Simulation summary

[r²SCAN] Ge2 W1 (I4/mmm, no. 139): volume of the unit cell = 90.36 Å³, number of formula units Z = 2
[PBE] Fe1 Nb1 O6 Pb2 (P4/mmm, no. 123) (remark: not the ground state): unit-cell volume = 130.4 Å³, number of formula units Z = 1, volume per atom = 13.04 Å³